Calculations on holes in GaSbS3 (Pnma) with r2SCAN with spin–orbit coupling yield a highest power factor over relaxation time (300 K) of 22 ×10¹⁰ W/(m K² s), a highest power factor over relaxation time (600 K) of 33 ×10¹⁰ W/(m K² s) and a highest power factor over relaxation time (900 K) of 38 ×10¹⁰ W/(m K² s).
Calculations on MgCdSe2 (Pmc21) with r2SCAN+rVV10 and r2SCAN yield a largest longitudinal e of 0.37 C/m², a largest longitudinal d of 8.7 pC/N, a largest shear d of 13.1 pC/N, a size of hydrostatic d of 0.3 pC/N, a largest longitudinal g of 112 mV m/N and a largest thickness coupling k2 of 2.2 %.
Calculations on NaCaBN2 (I-4m2) with DFT (LDA) yield a mean electron effective mass of 0.50 m_e.
With DFT-r2SCAN, we obtain for PrPtSb (P63mc) a plasma energy (a) of 2.6 eV and a plasma energy (c) of 1.7 eV.
Calculations on LiErO2 (I41/amd) with DFT-r2SCAN yield an elastic constant (C11) of 264 GPa, an elastic constant (C12) of 130 GPa, an elastic constant (C13) of 83.8 GPa, an elastic constant (C33) of 93.6 GPa, an elastic constant (C44) of 65.7 GPa and an elastic constant (C66) of 94.2 GPa.
Calculations on Zn vacancy in K3Zn2F7 (I4/mmm) with r2SCAN with HSE06 band edges (remark: further charges may be stable) yield a transition level above valence band (-1/-2) of 2.28 eV and a transition level below conduction band (-1/-2) of 4.35 eV.
Calculations on La2GaSi2 (Immm) with DFT-r2SCAN yield a mean interband ε2 from 800 to 2500 nm of 27.
With DFT-HSE06, we obtain for substitutional As on the Ge site in CaGeO3 perovskite (Pnma) (1 in 8) a substitution energy of 3.03 eV.
With DFT-r2SCAN, we obtain for SrCa2Ag2 (I4/mmm) a field gradient Vzz (Sr) of -0.44 ×10²¹ V/m², a field gradient's asymmetry (Sr) of 0.00, a quadrupole coupling size (Sr) of 3.25 MHz, a highest NQR line (Sr) of 0.542 MHz, a field gradient Vzz (Ca) of -0.36 ×10²¹ V/m² and a field gradient's asymmetry (Ca) of 0.00.
With DFT-r2SCAN, we obtain for Sr2PdO3 (C2/c) a net magnetic moment of 0.00 μB/atom.
Calculations on Hf5MnZn4 (P4/mmm) with DFT-r2SCAN yield an elastic constant (C11) of 204 GPa, an elastic constant (C12) of 96.7 GPa, an elastic constant (C13) of 109 GPa, an elastic constant (C33) of 166 GPa, an elastic constant (C44) of 84.4 GPa and an elastic constant (C66) of 87.5 GPa.
With DFT-r2SCAN, we obtain for K4IO6 (R-3c) a resistivity times mean free path along worst axis of 274 ×10⁻¹⁶ Ω m² and a spin polarisation of current of -100 %.
Calculations on a sheet of Sn2SSe3 (P-1) (2 layers) with HSE06+D3 yield a surface ionization energy of 6.65 eV.
Calculations on Ag2Zn4Al5 (Pbam) with DFT-r2SCAN yield a colour CIELAB (L*) of 93, a colour CIELAB (a*) of 2, a colour CIELAB (b*) of 0.00 and a colour CIELAB (C*) of 2.
With r2SCAN+rVV10, we obtain for the (201) face of Ag2Ti2VO6(PO4) (Pna21) a surface energy of 0.84 J/m2.
With r2SCAN with spin–orbit coupling, we obtain for hole transport in As2P (C2/m) (remark: The undoped crystal's own electrons and holes change the coefficient by 10 μV/K or more up to 10¹⁸ per cm³ at 900 K, and the second set's often at heavier doping and lower temperature too. Those values hang on the gap, and on giving electrons and holes the same relaxation time. r2SCAN usually makes a gap too narrow. HSE06 gives these bands a gap of 1.47 eV) a highest power factor over relaxation time (300 K) of 13 ×10¹⁰ W/(m K² s), a highest power factor over relaxation time (600 K) of 31 ×10¹⁰ W/(m K² s) and a highest power factor over relaxation time (900 K) of 47 ×10¹⁰ W/(m K² s).
Calculations on SmHIBr (R3m) with r2SCAN+rVV10 yield a formation energy of -1.60 eV/atom.
With r2SCAN+rVV10, we obtain for Al(100) deposited on LaOF(001), lattice match 3 a shortest distance across of 1.86 Å and an interface dipole of 1.04 eV.
Calculations on CsK2Ac3Te6 (C2/m) with DFT-PBEsol yield a mean electronic relative permittivity of 5.912 and a long-wavelength refractive index (mean over directions) of 2.431.
Calculations on Rb4PbNp3O12 (Im-3m) with DFT-r2SCAN yield a net magnetic moment of 0.00 μB/atom.
With DFT-r2SCAN, we obtain for CaIrSn2 (Cmcm) a bulk modulus of 85 GPa.
Calculations on AuZrF6 (P-1) with r2SCAN+rVV10 yield a field gradient Vzz (Zr) of -13.0 ×10²¹ V/m², a field gradient's asymmetry (Zr) of 0.07, a quadrupole coupling size (Zr) of 55.5 MHz and a highest NQR line (Zr) of 16.6 MHz.
With DFT-r2SCAN, we obtain for a (10-11)-oriented 51R-SiC surface (R3m) (top layer SiC, then SiC, SiC, SiC and Si9C9) a mean surface energy of 3.27 J/m² and a mean tensile surface stress averaged over directions of -0.2 N/m. Experimentally, SiC (hexagonal, P63mc) has a mean surface energy of 3 J/m².
Calculations on Na2LiNpO4 (P2/m) with DFT-r2SCAN yield a formation energy of -2.58 eV/atom.
Calculations on MnRhAs2 (Pmc21) with DFT-r2SCAN yield a largest spin moment within a sphere of 3.35 μB and a best other order less best altermagnet of -88 meV per magnetic atom.
Calculations on a BeS(110)/tetragonal HfO2(001) junction with r2SCAN+rVV10 with HSE06 band edges yield a valence offset (film less substrate) of 2.27 eV and a conduction offset (film less substrate) of 0.05 eV.
Calculations on a (10-10)-oriented K6MnS4 surface (P63mc) (top layer K, then 2 K, from the bulk band edges) with r2SCAN+rVV10 yield a surface ionization energy of 2.48 eV.
With r2SCAN+rVV10, we obtain for Zn5Te4S (Imm2) a calculated band gap of 1.47 eV.
With MGGAC, we obtain for Ba3La4O9 (R3) (remark: doubtful) a hole mass (harmonic mean over directions) of 2.103 m_e.
With derived from AMSET without the carriers' screening of phonons (r2SCAN's bands fitted to HSE06's, with spin-orbit coupling), and from the phonons' Boltzmann equation (r2SCAN), we obtain for MgZrN2 (I41/amd) a peak figure of merit with holes at 600 K for the lattice scaled from 300 K of 0.102.
Calculations on SrCa2Ag2Sn2 (R-3m) with DFT-r2SCAN yield a states at the Fermi level of 0.13 per eV per atom.
With r2SCAN+U, we obtain for LiMnTiO4 (Imma) a calculated least direct gap of 1.33 eV.